Calculated properties

We ran PBEsol+DMFT at 600 K with U = 6.2 eV and a fixed double counting, paramagnetic on Co3Fe5Ni2 (#166) (u: 6.2, double counting: fixed, bands: pbesol, kelvin: 600) and found that its DMFT spectral gap in the paramagnetic state is 0.0 eV, its largest dynamically screened local magnetic moment along a single axis in the paramagnetic phase (DMFT) is 2.45 Bohr magnetons and its largest DMFT instantaneous local moment m_inst along the spin quantisation axis is 2.70 Bohr magnetons.
We ran r2SCAN+U+rVV10 on Co2NiO6 (#12) and found that its E_form is -0.76 eV per atom.
When a-Si0.54N0.25H0.21 (density 2.555 g/cm³) is calculated with r2SCAN+rVV10 (remark: a learned potential made the glass; this method failed its lab check; its conductivities tend to be low), the κAF at 100 K is 0.401 W m⁻¹ K⁻¹, the κAF at 150 K is 0.566 W m⁻¹ K⁻¹, the κAF at 200 K is 0.675 W m⁻¹ K⁻¹, the κAF at 250 K is 0.748 W m⁻¹ K⁻¹, the κAF at 400 K is 0.863 W m⁻¹ K⁻¹ and the κAF at 500 K is 0.900 W m⁻¹ K⁻¹.
When MoO6Sr2Zr (#14) is calculated with r2SCAN+U, the distance to the convex hull is 4 meV/atom and the crystallographic density Dx is 5.68 g/cm³.
When Ga3MnPt12 (#123) is calculated with r²SCAN, the total magnetic moment per atom is 0.00 μ_B/atom.
When RbCa2BO3Br2 (R32) is calculated with r²SCAN, the mean atomic volume is 29.5 A^3/atom.
When BN (F-43m) (-0.5% biaxial strain in the (111) plane) is calculated with BLYP+D3(BJ), the strain-induced change in total energy is 0.988 meV/atom and the mean in-plane normal stress in the tension-positive convention is -5.311 GPa.
When Cl2Nb2O7Pr2 (#12) is calculated with HSE06 (remark: 4f levels left out), the calculated Eg (direct) is 4.04 eV.
When Ga2TaV2 (#127) is calculated with r²SCAN, the E_form is -0.25 eV per atom.
We ran r²SCAN on AlNi9Zr2 (#123) and found that its d ln M/d ln V is 1.64 and its bulk modulus is 191 GPa.
We ran BEEF-vdW on Pt12CoNi2 (I4/m) and found that its total magnetic moment per atom is 0.45 μ_B/atom.
When Ga4Ir5O20Si (#65) is calculated with r²SCAN, the shear modulus of elasticity is 99 GPa and the Young's modulus (Y) is 261 GPa.
We ran r2SCAN+rVV10 on AuBaP (#198) and found that its E_form is -0.98 eV per atom.
When Co45Fe28B22Sc5 amorphous alloy is calculated with r²SCAN (remark: a learned potential made the glass; this method failed its lab check), the lattice component of the thermal conductivity at 300 K is 0.88 W m⁻¹ K⁻¹.
When I3MnNa (#11) is calculated with r2SCAN+U+rVV10, the spacing between the uppermost valence band and the next one of like spin is 0.00 eV.
We ran r2SCAN+D4 on Ti2Al2N (P-3m1) and found that its E_form is -1.00 eV per atom.
When AgHfNTi2 (#123) is calculated with r²SCAN, the ρλ along the worst axis is 39.7 ×10⁻¹⁶ Ω m².
We ran r²SCAN on AsBa2Pt6Zn (#12) and found that its interband imaginary permittivity ε″ at 3 eV is 13 and its interband imaginary permittivity ε″ at 5 eV is 5.1.
When PTa2Ti (#63) is calculated with r²SCAN, the interband imaginary permittivity ε″ at 0.5 eV is 37, the interband imaginary permittivity ε″ at 0.75 eV is 39, the interband imaginary permittivity ε″ at 1 eV is 37, the interband imaginary permittivity ε″ at 1.25 eV is 33, the interband imaginary permittivity ε″ at 1.5 eV is 29 and the interband imaginary permittivity ε″ at 2 eV is 22.
When F on O's site next to a vacancy of Si in α-quartz SiO2 (P3221) is calculated with HSE06 (remark: F_O–v_Si(-3) may not be converged; shallow levels aren't counted), the lowest charge at which the defect is stable is -3 e.
When O 1s core electrons in brannerite-type MgO6V2 (reference: IrO2, in space group 136) is calculated with r²SCAN, the VBM-referenced binding energy (BE) is 527.84 eV, the core-level binding energy shift is -2.16 eV, the initial-state term of the binding energy shift ΔEB is -3.29 eV and the final-state screening contribution to the chemical shift is 1.13 eV.
When FHfN (#14) is calculated with HSE06, the ε∞ is 4.81, the index of refraction is 2.19, the Δn is 0.532, the sub-gap reflectivity R is 0.140 and the electronic polarizability αe is 4.96 Å³ per formula unit.
We ran B3PW91 on Al3N9OSi5 (#57) and found that its calculated band-gap energy is 2.97 eV.
When BiCs2RbTe3 (#198) is calculated with HSE06, the calculated Eg (direct) is 2.25 eV and the bandgap calculated with spin–orbit coupling (SOC) is 1.87 eV.
We ran r2SCAN with HSE06 band edges on a substitutional Ho impurity at the Er site in ErO4P (#141) (in the growth that favours it most) and found that its E_form (EF at midgap) is 0.02 eV.
When a substitutional Lu impurity at the Pd site (site 1 of 2) in D022 InPd3 (4.17% Lu) is calculated with r²SCAN, the density of states within about 0.4 eV of the Fermi energy is 0.367 states/eV per atom.
When NiRh6Ga (C2/m) is calculated with r²SCAN, the average volume of nickel atoms by Bader partitioning is 10.4 Å^3, the average volume of rhodium atoms by Bader partitioning is 14.4 Å^3 and the average volume of gallium atoms by Bader partitioning is 10.7 Å^3.
When Ag4P10Sn (#160) is calculated with r²SCAN, the number of electrons in occupied 4d states per Ag atom is 9.8, the mean energy of the filled silver 4d states measured from the Fermi level is -4.82 eV, the number of electrons in occupied 5s states per Sn atom is 1.6, the mean energy of the filled tin 5s states measured from the Fermi level is -7.61 eV, the number of electrons in occupied 5p states per Sn atom is 2.3 and the mean energy of the filled tin 5p states measured from the Fermi level is -3.90 eV.
When InMn3Pd4 (#139) is calculated with BEEF-vdW (remark: not the ground state; doubtful: it relaxed to a cell whose proportions differ from the given one's by over 8%), the total magnetic moment per atom is 1.66 μ_B/atom.
We ran r2SCAN+U+rVV10 on Br3RbTi (#2) and found that its maximum integrated spin magnetization within an atomic sphere is 1.57 Bohr magnetons.
We ran r²SCAN on Mn3SiN (Cmcm) and found that its total magnetic moment per atom is 0.00 μ_B/atom.
We ran r2SCAN+rVV10 on Ni3PdSn3 (#8) and found that its E_form is -0.17 eV per atom.